Calculated properties

compound, symmetry, method, remark, result
hexagonal Ca₃SeC₃, #187, rSCAN, -, cell volume (7 atoms) 132.7 Å³
tetragonal Y₂Sc₂Si₂N, #139, LDA, -, cell volume 260.9 Å³; number of atoms in the cell 14
monoclinic HfTiS₄, #7, GGA-PBEsol, -, cell volume 215.9 Å³; number of formula units Z 2; volume per atom 17.99 Å³
orthorhombic Ti₄W₃Al, #47, GGA-PBEsol, -, cell volume (Z = 1) 124.8 Å³
trigonal YGa₅N₆, #156, GGA-PBE, -, cell volume 153.4 Å³; number of atoms in the cell 12
tetragonal YSi₂TaO₈, #119, SevenNet-l3i5 (machine-learned potential), -, cell volume (24 atoms) 271.7 Å³; volume per atom 11.32 Å³
monoclinic Mg₄VO₅, #12, HSE, -, cell volume (Z = 2) 188.2 Å³
tetragonal Ti₃NiRh₂, #123, HSE, -, cell volume 85.03 Å³; number of atoms in the cell 6
monoclinic In₃AsS₆, #11, r2SCAN+rVV10, -, cell volume 442.4 Å³; number of atoms in the cell 20
hexagonal HfFe₆Si₆, #191, GGA-PBE, not the ground state, cell volume 161.1 Å³; number of atoms in the cell 13
monoclinic BaSF, #12, HSEsol+SOC, -, cell volume (Z = 4) 263.5 Å³
rhombohedral Rb₂KAmCl₆, #166, r2SCAN+rVV10, -, cell volume (hexagonal axes) 1080 Å³; number of formula units Z 3
orthorhombic TlGaSe₂ (thallium gallium selenide), #31, r²SCAN, -, cell volume 210.2 Å³; number of formula units Z 2
orthorhombic LuTaN₂O, #42, r²SCAN, -, cell volume 488.1 Å³; number of formula units Z 8; volume per atom 12.20 Å³
rhombohedral CuPt, #166, SevenNet-l3i5 (machine-learned potential), -, "cell volume (hexagonal axes, 12 atoms) 167.1 Å³; volume per atom 13.93 Å³"
GeSiC2, P63mc, r2SCAN+D3(BJ), -, cell volume 88.70 Å³; number of formula units Z 2
orthorhombic TaNbN₂, #44, GGA-PBE, -, cell volume 87.56 Å³; number of atoms in the cell 8
rhombohedral Cr₄Al, #166, r²SCAN, -, cell volume (hexagonal axes) 198.2 Å³; number of formula units Z 3; volume per atom 13.21 Å³
Cu4Mo5O17, P-1, r2SCAN+U, -, cell volume (52 atoms) 635.4 Å³
tetragonal YScN₂, #141, PET-OMat-S (machine-learned potential), -, cell volume (16 atoms) 210.9 Å³
AgIn, P-6m2, SevenNet-0 (machine-learned potential), -, cell volume (2 atoms) 43.21 Å³
ZrTi3Cu2Au6, I4mm, GGA-PBEsol, -, cell volume 386.7 Å³; number of formula units Z 2
rhombohedral Hf₆W₆BiSb₃, #146, PET-OMAD-S (machine-learned potential), -, "cell volume (hexagonal axes, 48 atoms) 887.6 Å³"
monoclinic ScIBr, #11, r2SCAN+D3(BJ)-ATM, -, cell volume 181.2 Å³; number of formula units Z 2